formula, space group, case, theory, slab thickness between the outermost non-H nuclei [Å], d_min (non-H atoms only) [Å]
monoclinic Ge5Si(001), No. 4, "11.8 Å slab, dangling bonds saturated with H", HSE06, 10.85, 2.406